[r2SCAN meta-GGA] rhombohedral RhPt2Al4 (R-3m): ε1 at 633 nm = -1.2, dielectric loss factor ε″ at 633 nm wavelength = 24
[r2SCAN meta-GGA] orthorhombic ScZn2In (Ama2): ε1 at 633 nm = -2.8, dielectric loss factor ε″ at 633 nm wavelength = 21
[r2SCAN meta-GGA] hexagonal Y3Mg3CuZnGa (P-6): ε1 at 633 nm = -6.5, dielectric loss factor ε″ at 633 nm wavelength = 21
[r2SCAN meta-GGA] orthorhombic Zr2Ni2Sn (Cmmm): ε1 at 633 nm = 8.5, dielectric loss factor ε″ at 633 nm wavelength = 20
[r2SCAN meta-GGA] tetragonal PdAg3 (I4/mmm): ε1 at 633 nm = -7.8, dielectric loss factor ε″ at 633 nm wavelength = 10
[r2SCAN meta-GGA] tetragonal Ni8As (I4/mmm): ε1 at 633 nm = -12, dielectric loss factor ε″ at 633 nm wavelength = 22
[r2SCAN meta-GGA] YRh6Si4 (P-6m2): ε1 at 633 nm = 3.4, dielectric loss factor ε″ at 633 nm wavelength = 23
[r2SCAN meta-GGA] YRu4Sb12 (Im-3): ε1 at 633 nm = 16, dielectric loss factor ε″ at 633 nm wavelength = 18
[r2SCAN meta-GGA] tetragonal TaNbPt14 (P4/mmm): ε1 at 633 nm = -12, dielectric loss factor ε″ at 633 nm wavelength = 37
[r2SCAN meta-GGA] Ca3Ir2Ge3 (Cmcm): ε1 at 633 nm = -0.28, dielectric loss factor ε″ at 633 nm wavelength = 14
[r2SCAN meta-GGA] La2ThRe2N6 (I4/mmm): ε1 at 633 nm = 1.7, dielectric loss factor ε″ at 633 nm wavelength = 4.9
[r2SCAN meta-GGA] orthorhombic Ni2PdP (Cmcm): ε1 at 633 nm = -4.2, dielectric loss factor ε″ at 633 nm wavelength = 17